* LiZn6Mo16TcO56 in P1: r²SCAN total spin moment per formula unit 0.00 μB
* GdIr2 in Fd-3m: LDA total spin moment per formula unit 7.01 μB
* KCuMgSnS4 in P31: HSE total spin moment per formula unit 0.00 μB
* Sr7Pb2Ta2N6 in C2/c: r2SCAN+rVV10 magnetic moment 0.00 μB/formula unit
* Li5SrMgN3 in R3m: r²SCAN net moment 0.00 μB/formula unit
* FeCo3 in Pm-3m: r²SCAN magnetic moment per formula unit 8.13 μB
* AuGeTe in Pmn21: r²SCAN total magnetic moment 0.00 μB/formula unit
* Mg2Ge2SbP3 in C2: HSE total spin moment per formula unit 0.00 μB
* MgCrRh2 in P4/mmm: GGA-PBEsol (remark: other calculations of this phase find no net moment) magnetic moment 2.24 μB per formula unit
* LiThSb2 in P4/nmm: optB86b-vdW net magnetic moment 0.00 μB per formula unit
* HgZn4Te5 in I-4: r²SCAN magnetic moment 0.00 μB per formula unit
* Gd2Ag2In in P4/mbm: HSEsol (remark: another spin order may be lower) net magnetic moment 15.17 μB per formula unit
* Sc2Sn7 in Immm: r²SCAN magnetic moment per formula unit 0.00 μB
* Ac2MgIn in Fm-3m: GGA-PBEsol net magnetic moment 0.00 μB/formula unit
* Cs2TiBr6 in Fm-3m: r2SCAN+rVV10 net magnetic moment 0.00 μB/formula unit
* CuFeF6 in Fm-3m: r2SCAN+U magnetic moment 3.00 μB/formula unit